compound  space group  system  functional  result
MnMgCl4  R-3m, rhombohedral  -  r2SCAN+U+rVV10  in-plane (ab) electron effective mass 1.2 m₀
CaSb2Te4  R-3m, rhombohedral  temperature: 600, bands: hse06, carriers: holes, doping: 19  phonons at Γ and the response to a field (r2SCAN+rVV10)  static dielectric constant εs (AMSET input) 52.3; effective polar optical phonon energy 18 meV
Ti3Ni4Al  P4/mmm  -  r²SCAN  single-crystal elastic constant C11 256 GPa; single-crystal elastic constant C12 104 GPa; single-crystal elastic constant C13 159 GPa; single-crystal elastic constant C33 207 GPa; single-crystal elastic constant C44 56.8 GPa; single-crystal elastic constant C66 29.5 GPa
PaTlK2Se4  P2/m, monoclinic  -  HSE  calculated band gap 1.6 eV
NaMn2P2  I4/mmm  -  r²SCAN  site magnetic moment (max.) 3.41 μB; magnetic polarization J 0.00 T; absolute value of the spin polarization at EF 0.00 %; energy change from FM to the most stable non-FM ordering -297 meV per magnetic atom
KMnH2BP2O9  P21/c  -  r2SCAN+U  electron m* (∥ b) 0.54 m₀; electron effective mass in a direction tilted 7 degrees from the c axis 0.56 m₀; effective mass of electrons at an angle of 7° to the normal of the (100) plane 0.57 m₀
Cr3Hf2Si  P6_3/mmc, hexagonal  -  r²SCAN  hafnium electric field gradient (Vzz) -8.63 ×10²¹ V/m²; (Vxx − Vyy)/Vzz at the Hf site 0.32; magnitude of e²qQ/h at the Hf site 703 MHz; highest Hf NQR frequency 149 MHz; chromium electric field gradient (Vzz) 4.68 ×10²¹ V/m²; (Vxx − Vyy)/Vzz at the Cr site 0.69
C16H30N4O2S2  P-1, triclinic  -  r2SCAN+rVV10  oxygen electric field gradient (Vzz) -15.1 ×10²¹ V/m²; (Vxx − Vyy)/Vzz at the O site 0.26; magnitude of e²qQ/h at the O site 9.33 MHz; highest O NQR frequency 2.76 MHz; sulfur electric field gradient (Vzz) -19.9 ×10²¹ V/m²; (Vxx − Vyy)/Vzz at the S site 0.99
Cr2O2ClF  Pmm2  -  r2SCAN+U+rVV10  in-plane hole mass 1.0 m₀; valence-band density-of-states effective mass 1.8 m₀; valence-band effective DOS at 300 K 6e+19 per cm³; energy separation to the next valence band of the same spin 0.63 eV; absolute VBM↑–VBM↓ separation 1.41 eV
Al2CuSe3I  Cm, monoclinic  -  SevenNet-0 (machine-learned potential)  lowest optical-branch frequency at the BZ center (negative for an imaginary mode) 40.05 1/cm
Zn2BaP2  Fmmm, orthorhombic  -  r²SCAN  cell length a 6.732 angstrom; b-axis lattice constant 6.232 angstrom; cell parameter along the c axis 9.788 angstrom; crystal density 5.339 g/cm^3; average nearest-neighbor distance ⟨dNN⟩ 2.725 angstrom; P–neighbour distance averaged over the 4 closest atoms 2.567 angstrom
ZnRu10Nb5B4  P4/m, tetragonal  -  r²SCAN  interband imaginary permittivity ε″ at 3 eV 30; interband imaginary permittivity ε″ at 5 eV 14
Pt3Rh12Cr  P4/mmm, tetragonal  -  r²SCAN  electron spin polarisation at εF 3 %
Y6GeSe2S3  C2/m, monoclinic  -  r²SCAN  single-crystal elastic constant C11 151 GPa; single-crystal elastic constant C12 44.6 GPa; single-crystal elastic constant C13 61.2 GPa; single-crystal elastic constant C22 150 GPa; single-crystal elastic constant C23 62.0 GPa; single-crystal elastic constant C33 138 GPa
GaCuPt2  I4/mmm, tetragonal  -  r²SCAN  formation enthalpy -0.5 eV/atom
IrMnSrP2  I-4m2, tetragonal  -  r²SCAN  phosphorus electric field gradient (Vzz) -3.48 ×10²¹ V/m²; (Vxx − Vyy)/Vzz at the P site 0.94